Calculated properties

According to r2SCAN meta-GGA, the (01-12) face of AuScO₂ (R-3m, No. 166) (O termination above AuSc) has an outward relaxation of surface O atoms relative to the slab center of -0.11 Å. According to r2SCAN meta-GGA, the (110) face of CuAl₅S₈ (F-43m, No. 216) (S (out of AlS₂) termination above AlS (out of AlS₂) and CuAl₃S₄) has an outward relaxation of surface S atoms relative to the slab center of 0.03 Å. According to r2SCAN meta-GGA, the (110) face of EuTl₃ (Pm-3m, No. 221) (half a plane of Tl termination above EuTl) has an outward relaxation of surface Tl atoms relative to the slab center of -0.08 Å. At the r²SCAN+rVV10 level, the (13-1) face of C₁₄H₈AgN₅ (C2/c, No. 15) (NH termination above H, H, NH and 2 H) shows an outward relaxation of surface H atoms relative to the slab center of 0.21 Å and an outward relaxation of surface N atoms relative to the slab center of 0.08 Å. At the r2SCAN meta-GGA level, the (101) face of Ca₄(CN₂)N₂ (Pnma, No. 62) (Ca termination above N, N (out of CN), Ca, C (out of CN) and N) shows an outward relaxation of surface Ca atoms relative to the slab center of 0.01 Å. According to r2SCAN meta-GGA, the (001) face of Ti₅C₄N (Immm, No. 71) (half a plane of TiN termination above TiC) has an outward relaxation of surface Ti atoms relative to the slab center of -0.22 Å and an outward relaxation of surface N atoms relative to the slab center of -0.14 Å. According to r2SCAN meta-GGA, the (100) face of La₅Tl₃ (I4/mcm, No. 140) (La termination above Tl) has an outward relaxation of surface La atoms relative to the slab center of -0.34 Å. At the r2SCAN meta-GGA level, the (110) face of defect spinel Zn₂Ti₃O₈ (half a plane of Ti₂O₄ termination above 2 O) shows an outward relaxation of surface O atoms relative to the slab center of -0.14 Å and an outward relaxation of surface Ti atoms relative to the slab center of -1.16 Å.